RPBE gives Ba6SbB3S12 (space group P2_1/c, No. 14) (remark: it relaxed far from the starting structure) a formation energy of -1.37 eV per atom.
HSE06 + SOC predicts that In0.0625Al0.8125Ga0.125N/Al0.0625Ga0.9375N on GaN(0001) has a CBM of the second layer relative to the first layer of -0.707 eV, a calculated Eg(first layer) of 4.46 eV and a calculated Eg(second layer) of 3.35 eV.
r²SCAN gives Y3Pt2Zn3 (space group P-62m, No. 189) a density of states at the Fermi level with spin-orbit coupling of 0.61 per eV per atom and an atomisation energy per atom including spin-orbit effects of 4.16 eV per atom.
r2SCAN+U predicts that BaMnTaO5 (space group Pnma, No. 62) has a maximum on-site magnetic moment of 3.26 Bohr magnetons, a magnetic polarization J of 0.00 T and an energetic preference for ferromagnetism over the lowest-lying alternative ordering of -24 meV per magnetic atom.